DFT results

[r²SCAN+U] NiNa3F6 [P21/c, no. 14]: per-axis rms displacement of Na atoms from equilibrium at 0 K = 0.068 Å, per-axis rms displacement of Ni atoms from equilibrium at 0 K = 0.041 Å, per-axis rms displacement of F atoms from equilibrium at 0 K = 0.067 Å
[r2SCAN] ordered Ba0.2Sr0.8O [C2/m, no. 12]: per-axis rms displacement of Ba atoms from equilibrium at 0 K = 0.037 Å, per-axis rms displacement of Sr atoms from equilibrium at 0 K = 0.040 Å, per-axis rms displacement of O atoms from equilibrium at 0 K = 0.064 Å
[r²SCAN+U] CsMnCl3·2H2O [Pcca, no. 54]: per-axis rms displacement of Cs atoms from equilibrium at 0 K = 0.055 Å, per-axis rms displacement of Mn atoms from equilibrium at 0 K = 0.054 Å, per-axis rms displacement of O atoms from equilibrium at 0 K = 0.080 Å, per-axis rms displacement of H atoms from equilibrium at 0 K = 0.150 Å, per-axis rms displacement of Cl atoms from equilibrium at 0 K = 0.065 Å
[r2SCAN] BaSrMg2Si2 [P4mm]: per-axis rms displacement of Ba atoms from equilibrium at 0 K = 0.040 Å, per-axis rms displacement of Sr atoms from equilibrium at 0 K = 0.048 Å, per-axis rms displacement of Mg atoms from equilibrium at 0 K = 0.059 Å, per-axis rms displacement of Si atoms from equilibrium at 0 K = 0.056 Å
[r2SCAN] AuLi3S2 [Ibam, no. 72]: per-axis rms displacement of Li atoms from equilibrium at 0 K = 0.095 Å, per-axis rms displacement of Au atoms from equilibrium at 0 K = 0.039 Å, per-axis rms displacement of S atoms from equilibrium at 0 K = 0.055 Å
[r2SCAN] GaCa2GeN [P21/m, no. 11]: per-axis rms displacement of Ca atoms from equilibrium at 0 K = 0.051 Å, per-axis rms displacement of Ga atoms from equilibrium at 0 K = 0.043 Å, per-axis rms displacement of Ge atoms from equilibrium at 0 K = 0.044 Å, per-axis rms displacement of N atoms from equilibrium at 0 K = 0.062 Å
[r²SCAN+U] VBa2O4 [P21/c, no. 14]: per-axis rms displacement of Ba atoms from equilibrium at 0 K = 0.039 Å, per-axis rms displacement of V atoms from equilibrium at 0 K = 0.040 Å, per-axis rms displacement of O atoms from equilibrium at 0 K = 0.068 Å
[r2SCAN] L21 AlTiZr2: per-axis rms displacement of Zr atoms from equilibrium at 0 K = 0.039 Å, per-axis rms displacement of Ti atoms from equilibrium at 0 K = 0.050 Å, per-axis rms displacement of Al atoms from equilibrium at 0 K = 0.055 Å
[r²SCAN+rVV10] Sr5CaSe6 [C2/m]: per-axis rms displacement of Sr atoms from equilibrium at 0 K = 0.043 Å, per-axis rms displacement of Ca atoms from equilibrium at 0 K = 0.054 Å, per-axis rms displacement of Se atoms from equilibrium at 0 K = 0.044 Å
[r²SCAN+U] MoWGaO6 [Pc, no. 7]: per-axis rms displacement of Ga atoms from equilibrium at 0 K = 0.036 Å, per-axis rms displacement of W atoms from equilibrium at 0 K = 0.026 Å, per-axis rms displacement of Mo atoms from equilibrium at 0 K = 0.031 Å, per-axis rms displacement of O atoms from equilibrium at 0 K = 0.052 Å
[r2SCAN] NaBrO3 [P213]: per-axis rms displacement of Na atoms from equilibrium at 0 K = 0.070 Å, per-axis rms displacement of Br atoms from equilibrium at 0 K = 0.043 Å, per-axis rms displacement of O atoms from equilibrium at 0 K = 0.071 Å
[r2SCAN] chalcopyrite-type CuPN2: per-axis rms displacement of Cu atoms from equilibrium at 0 K = 0.047 Å, per-axis rms displacement of P atoms from equilibrium at 0 K = 0.037 Å, per-axis rms displacement of N atoms from equilibrium at 0 K = 0.049 Å
[r²SCAN+rVV10] TbH2Br [R-3m, no. 166]: per-axis rms displacement of Tb atoms from equilibrium at 0 K = 0.032 Å, per-axis rms displacement of H atoms from equilibrium at 0 K = 0.135 Å, per-axis rms displacement of Br atoms from equilibrium at 0 K = 0.044 Å
[r2SCAN] alpha-Sm2S3: per-axis rms displacement of Sm atoms from equilibrium at 0 K = 0.035 Å, per-axis rms displacement of S atoms from equilibrium at 0 K = 0.050 Å
[r2SCAN] B2 PdMg: per-axis rms displacement of Mg atoms from equilibrium at 0 K = 0.055 Å, per-axis rms displacement of Pd atoms from equilibrium at 0 K = 0.040 Å
[r2SCAN] Zr2Ag [I4/mmm]: per-axis rms displacement of Zr atoms from equilibrium at 0 K = 0.038 Å, per-axis rms displacement of Ag atoms from equilibrium at 0 K = 0.045 Å